Calculated properties

compound & space group & case & theory & volume [Å³/atom] \\
\hline
NaLiB12C2 & Pm & - & r²SCAN & 8 \\
AcAlN$_{2}$ & P3$_{1}$21, no. 152 & - & r2SCAN+rVV10 & 16 \\
Al$_{2}$AsSb & P$\bar{4}$m2, no. 115 & at 3 GPa & PBEsol & 25 \\
CaNi2Ga & P63/mmc & - & r2SCAN+rVV10 & 18 \\